When RhAs (B31, Pnma) is measured, the band gap is 0 eV (a metal, no gap). We ran r²SCAN on tetragonal RhAs (P4/nmm) and found that its calculated VBM–CBM gap is 0.00 eV.